DFT results

PET-OMat-S+D3(BJ) (machine-learned potential) predicts that trigonal ordered Cd0.25Hg0.5Zn0.25Te (space group P3m1) has a lowest optical phonon at the zone centre (negative if imaginary) of 15.13 cm⁻¹.
r2SCAN gives orthorhombic Al1 Fe1 Sc1 (space group Amm2) a volume of 16.2 Å³ per atom.
DD-RSH-CAM gives Mg on the In site (Mg_In) in cubic ordered In0.25Al0.75P (space group P-43m) an emission width at 300 K (electron capture at charge 0) of 0.35 eV.
HSE06 gives monoclinic Ba2 Bi1 La1 O6 (space group C2/m) an energy of formation of -2.40 eV per atom.
r²SCAN+SOC predicts that orthorhombic C1 Fe1 Y2 (space group Immm) (ferromagnetic) has a theoretical band gap of 0.00 eV.
HSE06 + SOC predicts that electrons in the conduction band of monoclinic Cd2 O5 U1 (space group C2/c) (remark: The electrons are so heavy that they may hop rather than move in bands, which the calculation assumes) has a highest power factor over relaxation time (300 K) of 2.8 ×10¹⁰ W/(m K² s), a highest power factor over relaxation time (600 K) of 1.6 ×10¹⁰ W/(m K² s) and a highest power factor over relaxation time (900 K) of 1.3 ×10¹⁰ W/(m K² s).
r2SCAN gives Cs2BaTa2O7 (space group I4/mmm) a volume of 16.5 Å³ per atom.
r2SCAN predicts that hexagonal Cr6 P4 Ti1 (space group P-6m2) has a shear modulus of 99.2 GPa, a Young's modulus of 242 GPa, a Poisson ratio of 0.22, a density of 5.77 g/cm³, a hydrostatic bulk modulus of 141 GPa and a universal anisotropy index of 0.22.
r²SCAN with HSE06 band edges gives the NiSi2–Si (100) interface, with Au segregated at the interface (remark: this method failed its lab check) an electron barrier of 0.50 eV and a hole barrier of 0.62 eV.
r2SCAN predicts that ZrCuAl (space group Imma) has an energy of formation of -0.46 eV per atom.
r²SCAN + SOC gives tetragonal Cd2 O1 Se1 (space group I-42d) (remark: The undoped crystal's own electrons and holes change the coefficient by 10 μV/K or more up to 10¹⁸ per cm³ at 300 K, up to 10¹⁹ at 600 K and up to 10²⁰ at 900 K, and the second set's often at heavier doping and lower temperature too. Those values, of which some even have their sign reversed, hang on the gap, and on giving electrons and holes the same relaxation time. r2SCAN usually makes a gap too narrow. HSE06 gives these bands a gap of 0.81 eV) a undoped carriers of each sign (300 K) of 2.5e+16 per cm³, a undoped carriers of each sign (600 K) of 1.2e+18 per cm³ and a undoped carriers of each sign (900 K) of 6e+18 per cm³.
HSE06 gives triclinic Br2 Cs2 I4 U1 (space group P-1) a theoretical least direct gap of 2.62 eV.
r2SCAN gives hexagonal ordered BaGe2.5Si1.5O9 (space group P-6) a largest Pockels coefficient of 1.02 pm/V, a largest n3r of 5.18 pm/V and a largest n3r over the permittivity along the field of 0.64 pm/V.
r2SCAN predicts that monoclinic Ir1 Sc8 Zn2 (space group C2/m) has a states at the Fermi level per eV per atom of its element (Sc 3d) of 0.67, a states at the Fermi level per eV per atom of its element (Ir 5d) of 0.16 and a states at the Fermi level per eV per atom of its element (Zn 3d) of 0.018.
r2SCAN gives the vacancy-Si pair (v_Ge–Si_Ge) in hexagonal germanium(IV) oxide (remark: Si_Ge–v_Ge(-4) may not be converged; Si_Ge–v_Ge can rearrange into a lower defect; v_Ge(-4) may not be converged; v_Ge can rearrange into a lower defect) a binding energy (positive if they attract) (Si_Ge(0) + v_Ge(-4) → Si_Ge–v_Ge(-4)) of -0.39 eV.
r2SCAN gives tetragonal Ru2 Zn1 Zr1 (space group P4/mmm) a colour CIELAB (L*) of 69, a colour CIELAB (a*) of -1, a colour CIELAB (b*) of -10 and a colour CIELAB (C*) of 10.